{"formula": "KAuAl2O4", "sg": "P-6m2", "case": "1 + 1 superlattice", "xc": "SCAN", "computed band gap [eV]": 1.25}
{"formula": "Pnnm ruthenium diantimonide (110)/P6₃/mmc tungsten diselenide (0001), coincidence cell 2", "xc": "r²SCAN+rVV10", "work of separation [J/m²]": 0.371, "shortest distance across [Å]": 3.36, "interface dipole [eV]": -0.0237}
{"formula": "CuBS₂", "sg": "I4̄2d", "case": "(100) biaxial strain, ε = +0.75%", "xc": "DFT-PBEsol", "static permittivity": 9.8}
{"formula": "Fd3̄m silicon (100)/R3̄m calcium cyanamide (011̄2)", "xc": "r²SCAN+rVV10", "work of separation [J/m²]": 0.833, "shortest distance across [Å]": 1.93, "interface dipole [eV]": 2.45}
{"formula": "ZrO2", "sg": "Pca21", "case": "K on Zr's site", "xc": "r²SCAN with HSE06 band edges", "emission width at 300 K (electron capture at charge -2) [eV]": 0.76}
{"formula": "Mn₂NbV₃O₁₂", "sg": "Pm", "xc": "r²SCAN+U shifted to the HSE06 gap", "computed onset above band gap [eV]": 0.19, "onset of direct absorption at 10 per μm [eV]": 3.15, "direct absorption at 589 nm [per μm]": 0.00, "efficiency of an ideal solar cell 0.5 μm thick by direct absorption [%]": 14.3}
{"formula": "ZrSc₂Sn", "sg": "P4/mmm", "xc": "hybrid DFT (HSE06)", "density of states within about 0.4 eV of the Fermi level [states/eV per atom]": 0.999}
{"formula": "LiPt2Ge", "sg": "Cmcm", "xc": "DFT (r2SCAN)", "density [g/cm³]": 13.40, "energy above competing phases [meV/atom]": 101, "cohesive energy [eV/atom]": 4.73, "states at Fermi level [per eV per atom]": 0.31}
{"formula": "ordered Sr₀.₅Ca₀.₅Ni₅", "sg": "Pmmm", "xc": "r²SCAN + SOC", "magnetic anisotropy constant [MJ/m³]": 1.07, "magnetic anisotropy energy [meV per magnetic atom]": 0.11, "magnetic anisotropy field [T]": 7.6, "magnetic hardness parameter": 3.29, "bound on the energy product [kJ/m³]": 25, "spin magnetisation [T]": 0.35}
{"formula": "Nd2PdGa12", "sg": "P4/nbm", "xc": "DFT (r2SCAN)", "resistivity times mean free path along worst axis [×10⁻¹⁶ Ω m²]": 49.3}
{"formula": "CH₄LiN₃", "sg": "P2₁/c", "xc": "r²SCAN+rVV10", "mean Bader charge (Li) [e]": 0.89, "mean Bader charge (C) [e]": 1.60, "mean Bader charge (N) [e]": -1.36, "mean Bader charge (H) [e]": 0.40}
{"formula": "TiAlB₄", "sg": "Immm", "xc": "DFT (r2SCAN)", "remark": "metallic, and in good metals electrons carry most of the heat", "bulk over shear modulus": 1.17, "longitudinal sound speed [km/s]": 11.2, "transverse sound speed [km/s]": 7.07, "mean sound speed [km/s]": 7.78, "Debye temperature [K]": 1135, "minimum lattice thermal conductivity [W/(m K)]": 3.4}